First-principles data

Calculations on Pt3Ge2 in Pnma with DFT (r2SCAN) yield a resistivity–mean free path product along the worst axis of 28.4 ×10⁻¹⁶ Ω m².
With DFT (r2SCAN), we obtain for Zr2Zn2C in R-3m a resistivity–mean free path product along the worst axis of 28.2 ×10⁻¹⁶ Ω m².
Calculations on Ti3PtZn2 in P4mm, no. 99 with DFT (r2SCAN) yield a resistivity–mean free path product along the worst axis of 141 ×10⁻¹⁶ Ω m².
Calculations on Y2MgCo2 in Cmmm, no. 65 with DFT (r2SCAN) yield a resistivity–mean free path product along the worst axis of 26.5 ×10⁻¹⁶ Ω m².
Calculations on Ca2Rh2ZnSn3 in Cm, no. 8 with DFT (r2SCAN) yield a resistivity–mean free path product along the worst axis of 22.9 ×10⁻¹⁶ Ω m².
Calculations on Ti5Fe4Cu in P4/mmm with DFT (r2SCAN) yield a resistivity–mean free path product along the worst axis of 23.6 ×10⁻¹⁶ Ω m² and a transport spin polarization of 41 %.
With DFT (r2SCAN), we obtain for Mo15N16 in Cm a resistivity–mean free path product along the worst axis of 58.0 ×10⁻¹⁶ Ω m².
Calculations on InGaSn6 in P4/mmm, no. 123 with DFT (r2SCAN) yield a resistivity–mean free path product along the worst axis of 8.58 ×10⁻¹⁶ Ω m².